Crystal & Symmetry & Case & Method & Remark & Result \\
\hline
Bi(HSeO3)(SeO3) & Cc & interstitial O, in the growth that favours it most & r2SCAN+rVV10 with HSE06 band edges & further charges may be stable & formation energy with Fermi level in mid gap 0.88 eV \\
Ga₃Zn & P6̄m2 & in the unit cell of ZnAl₃ & DFT (PBEsol) & without LO-TO splitting & top optical phonon 189 cm⁻¹ \\
RbZnInCl6 & P312 & - & DFT (PBEsol) & - & density 3.045 g/cm³; mean distance to the nearest neighbour 2.547 Å; lattice constant a 6.433 Å; lattice constant c 7.280 Å; mean distance from the Rb site to its 6 nearest neighbours 3.252 Å \\
Mo₃ZrSe₂Te₆ & P3m1 & - & r2SCAN+rVV10 & - & density 7.020 g/cm³; mean distance to the nearest neighbour 2.705 Å; lattice constant a 3.579 Å; lattice constant c 27.78 Å; mean distance from the Zr site to its 6 nearest neighbours 2.767 Å \\